Calculated properties

* Fe2KF6 (P4/mmm, tetragonal): r2SCAN+U volume of the unit cell 127.4 Å³, number of formula units Z 1, volume per atom 14.15 Å³
* Mn3Co3Cu2O16 (Cm, monoclinic): r2SCAN+U volume of the unit cell (48 atoms) 477.6 Å³